Computed values

crystal, symmetry, case, functional, remark, result
α-cristobalite germania, P4_12_12, -, hybrid DFT (HSE06), -, electron effective mass 0.45 m_e
Sr2IrSi3, Fmmm, -, DFT (r2SCAN), -, CIE 1976 lightness 70; CIELAB a* 12; b* value 6; colour coordinate C* (CIELAB) 13
a-AlN, -, "substitutional gold impurity at the aluminum site, mean over sites", DFT (r2SCAN), the same calculation in HSE06 failed its lab check in oxides; a learned potential made the glass, (+1/0) thermodynamic transition level above the valence band edge 0.10 eV; (0/-1) thermodynamic transition level above the valence band edge 0.79 eV; (-1/-2) thermodynamic transition level above the valence band edge 1.19 eV; (0/-2) thermodynamic transition level above the valence band edge 0.99 eV
monoclinic K3PmDy2S6 (potassium promethium dysprosium sulfide), C2/m, -, r²SCAN+rVV10 shifted to the HSE06 gap, 4f levels left out, direct absorption edge (α = 1 μm⁻¹) 3.80 eV; calculated offset of the absorption onset above the band gap 0.62 eV; direct absorption edge (α = 10 μm⁻¹) 3.91 eV; α_direct at λ = 589 nm 0.00 per μm; ideal PCE at 0.5 μm absorber thickness (direct transitions only) 0.3 %